[r2SCAN] Sc2Mg3Ru (space group P4/mmm, no. 123): real part of the relative permittivity at 633 nm = -13, optical dielectric constant (imaginary part, 633 nm) = 21
[r2SCAN] Sc2Cr2C3 (space group C2/m): real part of the relative permittivity at 633 nm = 7.7, optical dielectric constant (imaginary part, 633 nm) = 18
[r2SCAN] La2Ag3ZnSn4 (space group P-4m2, no. 115): real part of the relative permittivity at 633 nm = 0.63, optical dielectric constant (imaginary part, 633 nm) = 23
[r2SCAN] WPt2Ag (space group P4/mmm, no. 123): real part of the relative permittivity at 633 nm = -7.6, optical dielectric constant (imaginary part, 633 nm) = 25
[r2SCAN] CaAu8Ga4 (space group I4/mmm, no. 139): real part of the relative permittivity at 633 nm = -17, optical dielectric constant (imaginary part, 633 nm) = 17
[r²SCAN+rVV10] Sr2LaSb2 (space group P-3m1, no. 164): real part of the relative permittivity at 633 nm = 13, optical dielectric constant (imaginary part, 633 nm) = 7.0
[r2SCAN] Ag5Au2Ge (space group Pbam): real part of the relative permittivity at 633 nm = -16, optical dielectric constant (imaginary part, 633 nm) = 14
[r2SCAN] Pt4Cu3Ga2 (space group C2/m, no. 12): real part of the relative permittivity at 633 nm = -10, optical dielectric constant (imaginary part, 633 nm) = 19
[r2SCAN] Ca2Ni3IrSi4 (space group P-4m2, no. 115): real part of the relative permittivity at 633 nm = -5.3, optical dielectric constant (imaginary part, 633 nm) = 16
[r2SCAN] Mg2RhIrSn4 (space group Amm2, no. 38): real part of the relative permittivity at 633 nm = 3.5, optical dielectric constant (imaginary part, 633 nm) = 24
[r2SCAN] TiPtZn2 (space group F-43m): real part of the relative permittivity at 633 nm = -1.3, optical dielectric constant (imaginary part, 633 nm) = 22
[r2SCAN] SrNi2Si2 (space group Cmcm): real part of the relative permittivity at 633 nm = -2.3, optical dielectric constant (imaginary part, 633 nm) = 18
[r2SCAN] La2BeSiN (space group P2_1/m, no. 11): real part of the relative permittivity at 633 nm = 4.9, optical dielectric constant (imaginary part, 633 nm) = 11
[r2SCAN] CaMgZnGa (space group F-43m, no. 216): real part of the relative permittivity at 633 nm = -23, optical dielectric constant (imaginary part, 633 nm) = 18
[r2SCAN] Mo4Rh3Ir2 (space group C2/m, no. 12): real part of the relative permittivity at 633 nm = -7.2, optical dielectric constant (imaginary part, 633 nm) = 43
[r2SCAN] CaPt4Au8 (space group I4/mmm, no. 139): real part of the relative permittivity at 633 nm = -4.2, optical dielectric constant (imaginary part, 633 nm) = 15
[r2SCAN] Mg9Si5 (space group R-3c): real part of the relative permittivity at 633 nm = 16, optical dielectric constant (imaginary part, 633 nm) = 44
[r2SCAN] Nb2Ir9Cu (space group P4/mmm, no. 123): real part of the relative permittivity at 633 nm = 3.4, optical dielectric constant (imaginary part, 633 nm) = 37
[r2SCAN] Ca3Ni2P3 (space group Cmcm, no. 63): real part of the relative permittivity at 633 nm = 7.2, optical dielectric constant (imaginary part, 633 nm) = 12
[r2SCAN] ScMg2Ir (space group Cmcm, no. 63): real part of the relative permittivity at 633 nm = -1.6, optical dielectric constant (imaginary part, 633 nm) = 13
[r2SCAN] MgFe2 (space group P6_3/mmc, no. 194): real part of the relative permittivity at 633 nm = -5.1, optical dielectric constant (imaginary part, 633 nm) = 16
[r2SCAN] Zr3Ag2Zn (space group P4/mmm): real part of the relative permittivity at 633 nm = -4.4, optical dielectric constant (imaginary part, 633 nm) = 17
[r2SCAN] Sr3Ni2As4 (space group C2/m, no. 12): real part of the relative permittivity at 633 nm = 1.0, optical dielectric constant (imaginary part, 633 nm) = 17
[r2SCAN] PdAl6 (space group Cmcm, no. 63): real part of the relative permittivity at 633 nm = -32, optical dielectric constant (imaginary part, 633 nm) = 29